Calculated properties

At the DFT-r2SCAN level, trigonal Zn2SrAs2 (P-3m1) shows a Sr c-axis RMS displacement at 298 K of 0.097 angstrom, a √⟨u_⊥c²⟩ of Sr at 298 K of 0.092 angstrom, a Zn c-axis RMS displacement at 298 K of 0.108 angstrom, a √⟨u_⊥c²⟩ of Zn at 298 K of 0.105 angstrom, an As c-axis RMS displacement at 298 K of 0.088 angstrom and a √⟨u_⊥c²⟩ of As at 298 K of 0.085 angstrom.